DFT results

Q: What does DFT-r2SCAN give for Ca3Ir(CN)3 [P63/m]?
A: The electron Frohlich coupling is 1.65, the electron polaron binding is 75 meV, the electron polaron mass is 0.97 m_e, the hole Frohlich coupling is 2.98, the hole polaron binding is 140 meV and the hole polaron mass is 4.7 m_e.

Q: What does DFT-r2SCAN give for Ba2In2O5 (barium indate) [C2/m]?
A: The electron Frohlich coupling is 1.74, the electron polaron binding is 89 meV, the electron polaron mass is 0.46 m_e and the mean longitudinal polar phonon is 50 meV.

Q: What does DFT-r2SCAN give for Na3MoO3F3 [R3]?
A: The electron Frohlich coupling is 7.32, the hole Frohlich coupling is 15.4 and the mean longitudinal polar phonon is 52 meV.

Q: What does r2SCAN+rVV10 and r2SCAN give for RbNdSe2 [R-3m]?
A: The electron Frohlich coupling is 2.08, the electron polaron binding is 50 meV, the electron polaron mass is 0.81 m_e, the hole Frohlich coupling is 2.31, the hole polaron binding is 55 meV and the hole polaron mass is 1.1 m_e.

Task: estimate the DFT-r2SCAN result for ZnAlAsSe [R3m].
Answer: electron Frohlich coupling 0.276, electron polaron binding 9.9 meV, electron polaron mass 0.15 m_e, hole Frohlich coupling 0.528, hole polaron binding 19 meV and hole polaron mass 0.54 m_e

Q: What does r2SCAN+rVV10 and r2SCAN give for SrThBr6 [Pmma]?
A: The electron Frohlich coupling is 8.66, the hole Frohlich coupling is 4.96, the hole polaron binding is 111 meV and the mean longitudinal polar phonon is 21 meV.

Q: What does DFT-r2SCAN give for CaGe4O9 [C2]?
A: The electron Frohlich coupling is 2.05, the electron polaron binding is 130 meV, the electron polaron mass is 0.54 m_e and the mean longitudinal polar phonon is 62 meV.

Task: estimate the DFT-r2SCAN result for MgCdS2 [Pna21].
Answer: electron Frohlich coupling 0.827, electron polaron binding 34 meV, electron polaron mass 0.29 m_e, hole Frohlich coupling 1.96, hole polaron binding 83 meV and hole polaron mass 2.5 m_e

Q: What does DFT-r2SCAN give for Ca2SnO2Se2 [C2/m]?
A: The electron Frohlich coupling is 2.69, the electron polaron binding is 107 meV, the electron polaron mass is 2.2 m_e, the hole Frohlich coupling is 2.11, the hole polaron binding is 83 meV and the hole polaron mass is 1.0 m_e.

Q: What does DFT-r2SCAN give for anticotunnite sodium sulfide?
A: The electron Frohlich coupling is 2.03, the electron polaron binding is 66 meV, the electron polaron mass is 0.42 m_e, the hole Frohlich coupling is 4.77, the hole polaron binding is 163 meV and the mean longitudinal polar phonon is 32 meV.

Task: estimate the DFT-r2SCAN result for CuNbN2 [R-3m].
Answer: electron Frohlich coupling 0.611, electron polaron binding 29 meV, electron polaron mass 0.36 m_e, hole Frohlich coupling 0.557, hole polaron binding 26 meV and hole polaron mass 0.33 m_e

Task: estimate the DFT-r2SCAN result for Er2CdS4 spinel.
Answer: electron Frohlich coupling 1.03, electron polaron binding 37 meV, electron polaron mass 0.31 m_e, hole Frohlich coupling 1.99, hole polaron binding 73 meV and hole polaron mass 1.6 m_e

Task: estimate the DFT-r2SCAN result for SrPdF4 [I4/mcm].
Answer: electron Frohlich coupling 5.85 and mean longitudinal polar phonon 40 meV

Q: What does DFT-r2SCAN give for Al17O21N3 [P1]?
A: The electron Frohlich coupling is 1.50, the electron polaron binding is 157 meV, the electron polaron mass is 0.52 m_e, the hole Frohlich coupling is 7.11 and the mean longitudinal polar phonon is 102 meV.

Task: estimate the DFT-r2SCAN result for Ca5Si2N6 [C2/c].
Answer: electron Frohlich coupling 1.92, electron polaron binding 101 meV, electron polaron mass 0.71 m_e, hole Frohlich coupling 3.33, hole polaron binding 181 meV and mean longitudinal polar phonon 52 meV

Q: What does r2SCAN+rVV10 and r2SCAN give for In7S10 [R32]?
A: The electron Frohlich coupling is 1.28, the electron polaron binding is 29 meV, the electron polaron mass is 0.36 m_e and the mean longitudinal polar phonon is 22 meV.

Q: What does DFT-r2SCAN give for stannite copper zinc silicon sulfide [I-42m]?
A: The electron Frohlich coupling is 0.357, the electron polaron binding is 14 meV, the electron polaron mass is 0.26 m_e, the hole Frohlich coupling is 0.683, the hole polaron binding is 27 meV and the hole polaron mass is 1.0 m_e.

Q: What does r2SCAN+rVV10 and r2SCAN give for CuGaTeSe [Cc]?
A: The electron Frohlich coupling is 0.099, the electron polaron binding is 2.7 meV, the electron polaron mass is 0.080 m_e, the hole Frohlich coupling is 0.201, the hole polaron binding is 5.6 meV and the mean longitudinal polar phonon is 28 meV.

Q: What does r2SCAN+rVV10 and r2SCAN give for Ba2ZnHfS5 [Cmc21]?
A: The electron Frohlich coupling is 2.18, the electron polaron binding is 63 meV, the electron polaron mass is 0.90 m_e, the hole Frohlich coupling is 2.69, the hole polaron binding is 77 meV and the hole polaron mass is 1.7 m_e.

Task: estimate the r2SCAN+rVV10 and r2SCAN result for GaSiSe [R-3m].
Answer: electron Frohlich coupling 0.182, electron polaron binding 5.2 meV, electron polaron mass 0.15 m_e, hole Frohlich coupling 0.331, hole polaron binding 9.6 meV and hole polaron mass 0.29 m_e

Q: What does DFT-r2SCAN give for YNbPt2Sn2 [Pmn21]?
A: The electron Frohlich coupling is 0.237, the electron polaron binding is 5.1 meV, the electron polaron mass is 0.79 m_e, the hole Frohlich coupling is 0.287, the hole polaron binding is 6.1 meV and the hole polaron mass is 0.95 m_e.

Q: What does r2SCAN+rVV10 and r2SCAN give for MgSb2F12 (magnesium hexafluoroantimonate) [C2]?
A: The electron Frohlich coupling is 3.57, the electron polaron binding is 192 meV, the electron polaron mass is 1.7 m_e and the mean longitudinal polar phonon is 51 meV.

Q: What does DFT-r2SCAN give for BaTiV2O8 [P-3m1]?
A: The electron Frohlich coupling is 2.91, the electron polaron binding is 232 meV, the electron polaron mass is 2.5 m_e, the hole Frohlich coupling is 4.30, the hole polaron binding is 343 meV and the mean longitudinal polar phonon is 78 meV.

Task: estimate the r2SCAN+rVV10 and r2SCAN result for monoclinic cesium tin chloride [P21/c].
Answer: electron Frohlich coupling 3.98, electron polaron binding 94 meV, electron polaron mass 2.2 m_e, hole Frohlich coupling 5.77 and mean longitudinal polar phonon 23 meV

Q: What does DFT-r2SCAN give for GeNb2O6 [R3]?
A: The electron Frohlich coupling is 5.80, the hole Frohlich coupling is 7.01 and the mean longitudinal polar phonon is 74 meV.

Task: estimate the DFT-r2SCAN result for RbBe2P3O10 [C2/c].
Answer: electron Frohlich coupling 3.35, electron polaron binding 183 meV, electron polaron mass 1.1 m_e, hole Frohlich coupling 21.4 and mean longitudinal polar phonon 52 meV

Q: What does DFT-r2SCAN give for half-Heusler ScNiSb?
A: The electron Frohlich coupling is 0.246, the electron polaron binding is 7.8 meV, the electron polaron mass is 0.87 m_e, the hole Frohlich coupling is 0.172, the hole polaron binding is 5.4 meV and the hole polaron mass is 0.46 m_e.

Q: What does r2SCAN+rVV10 and r2SCAN give for In2SbP [I-42d]?
A: The electron Frohlich coupling is 0.059, the electron polaron binding is 1.9 meV, the electron polaron mass is 0.039 m_e, the hole Frohlich coupling is 0.153, the hole polaron binding is 5.0 meV and the mean longitudinal polar phonon is 32 meV.

Task: estimate the DFT-r2SCAN result for BaSnV2O8 [P-3].
Answer: electron Frohlich coupling 6.42 and mean longitudinal polar phonon 44 meV

Task: estimate the r2SCAN+rVV10 and r2SCAN result for BaCaAg2As2 [P-3m1].
Answer: electron Frohlich coupling 0.326, electron polaron binding 4.8 meV, electron polaron mass 0.043 m_e, hole Frohlich coupling 0.544, hole polaron binding 8.1 meV and hole polaron mass 0.17 m_e

Q: What does DFT-r2SCAN give for CuAu-ordered InGaP2?
A: The electron Frohlich coupling is 0.130, the electron polaron binding is 5.8 meV, the electron polaron mass is 0.11 m_e, the hole Frohlich coupling is 0.236, the hole polaron binding is 10 meV and the hole polaron mass is 0.37 m_e.

Task: estimate the DFT-r2SCAN result for Hf2TiNi4Sb4 [I-42m].
Answer: electron Frohlich coupling 0.228, electron polaron binding 7.2 meV, electron polaron mass 1.1 m_e, hole Frohlich coupling 0.184, hole polaron binding 5.8 meV and hole polaron mass 0.65 m_e